Calculated properties

DFT (r2SCAN) predicts that intermetallic Na2CdSn [P6_3/mmc] has an opaque-surface solar absorptance α_sol of 52 %, a visible light transmittance of a 10 nm film of 15 %, a width of the energy range where the principal components of Re ε differ in sign of 0.00 eV and a mean ε2 over 800–2500 nm (interband only, no Drude term) of 8.6.
DFT (r2SCAN) predicts that Zr3Al5 [Cmcm] has a V/N of 18.3 Å³/atom.
Boltzmann equation in PET-MAD, on a structure that the potential relaxed and DFT didn't predicts that MgCd2As2O8 [P21/c] (temperature: 300) has an average κL at room temperature (MLIP, BTE) of 1.06 W/m·K, a largest principal value of the lattice thermal conductivity tensor at room temperature (machine learning interatomic potential, phonon BTE) of 1.28 W/m·K, a lowest directional lattice thermal conductivity at room temperature from the Boltzmann transport equation with a machine-learning interatomic potential of 0.84 W/m·K, an anisotropy factor κ_lat(max)/κ_lat(min) at room temperature from the BTE with MLIP force constants of 1.52, a κL,avg (300 K, isotopically pure, BTE, MLIP) of 1.06 W/m·K and a MLIP-BTE average phonon linewidth normalized by frequency at room temperature of 5.12 %.
DFT (r2SCAN) predicts that intermetallic CaNi4Sn12 [Im-3] has an average Bader volume per Ca atom of 15.4 Å³, an average Bader volume per Ni atom of 15.6 Å³ and an average Bader volume per Sn atom of 25.8 Å³.
GAM predicts that the (010) surface plane of C1 Hf3 N2 Nb1 [Imm2] (6.8 Å thick film) has a density of electronic states g(E) within roughly 0.2 eV on either side of the Fermi level of 0.416 states/eV per atom.
DFT (r2SCAN) gives the actinium uranium plutonium oxide AcUPu2O8 [Pmmm] a Js of 0.63 T and a spin polarisation P(EF) of 100 %.
DFT (r2SCAN) predicts that the yttrium manganese carbide Y3MnC3 [Cmcm] has a principal EFG component Vzz at the Mn site of 4.65 ×10²¹ V/m², a Mn-site field-gradient asymmetry parameter of 0.80, a magnitude of CQ(Mn) of 37.1 MHz and a position of the highest-frequency peak in the manganese NQR spectrum of 10.1 MHz.
HSE06 + spin-orbit coupling predicts that mobile holes (h⁺) in O4 Pb2 Si1 [P-1] has a Seebeck coefficient at 600 K and a carrier concentration of 1e+18 cm⁻³ of 672 μV/K, a Seebeck coefficient at 600 K and a carrier concentration of 1e+19 cm⁻³ of 474 μV/K, a Seebeck coefficient at 600 K and a carrier concentration of 1e+20 cm⁻³ of 279 μV/K and a Seebeck coefficient at 600 K and a carrier concentration of 1e+21 cm⁻³ of 97 μV/K.
HSE06+BSE gives the (11-20) surface plane of Al1 Ca1 H1 Si1 [P3m1] (4.1 Å thick film) a lowest direct exciton binding energy of 0.779 eV and a spectral position of the lowest-energy bright exciton of 0.730 eV.
r2SCAN+rVV10 predicts that melt-quenched amorphous Al22.4B8.8Y8.8O60 (remark: a learned potential made the glass) has a harmonic heat capacity at 500 K of 0.837 J g⁻¹ K⁻¹ and a harmonic heat capacity at 600 K of 0.883 J g⁻¹ K⁻¹.
DFT (r2SCAN) gives intermetallic ScNiZn [P-62m] an elastic tensor component C11 of 154 GPa, an elastic tensor component C12 of 91.6 GPa, an elastic tensor component C13 of 100 GPa, an elastic tensor component C33 of 126 GPa and an elastic tensor component C44 of 41.5 GPa.
DFT (r2SCAN) gives the lanthanum molybdenum oxide La2Mo3O12 [C2/c] a 5d orbital population per La atom (occupied states) of 1.0, a normalized first moment of the occupied La 5d projected density of states about the VBM of -2.72 eV, a 4f orbital population per La atom (occupied states) of 0.2, a normalized first moment of the occupied La 4f projected density of states about the VBM of -1.71 eV, a 4d orbital population per Mo atom (occupied states) of 3.4 and a normalized first moment of the occupied Mo 4d projected density of states about the VBM of -3.59 eV.
r2SCAN + spin-orbit coupling predicts that CB electrons in claudetite (As2O3) has a maximum PF/τ at room temperature of 7.9 ×10¹⁰ W/(m K² s), a maximum PF/τ at 600 K of 18 ×10¹⁰ W/(m K² s) and a maximum PF/τ at 900 K of 27 ×10¹⁰ W/(m K² s).
DFT (r2SCAN) predicts that SrLa2Mn6Ge6 [I4/mmm] has a mean net atomic charge of Sr from Bader analysis of 1.40 e, a mean net atomic charge of La from Bader analysis of 1.49 e, a mean net atomic charge of Mn from Bader analysis of 0.45 e and a mean net atomic charge of Ge from Bader analysis of -1.18 e.
DFT (r2SCAN) gives the scandium copper sulfide ScCuS2 [R-3m] an average electron effective mass of 0.75 m_0.
hybrid DFT (HSE06) gives YRh2B2C [I4/mmm] (at 20 GPa) (remark: without LO-TO splitting) a highest optical phonon frequency at Γ of 1419 cm-1.